Crystal & Symmetry & Theory & Result \\
\hline
La$_{2}$PdGa & Amm2 & DFT-r2SCAN & volume per atom 26.8 Å³ per atom \\
CsCl-type MnRh & - & PET-OMat-S (machine-learned potential) & formation energy -0.22 eV atom⁻¹ \\
CsLiGa$_{2}$S$_{2}$Cl$_{4}$ & P1 & HSEsol & total magnetic moment per atom 0.00 μ_B/atom \\
MgCo6As4 & P-6m2 & DFT-r2SCAN & shortest Co–As bond length 2.28 angstrom; shortest Mg–As bond length 2.78 angstrom \\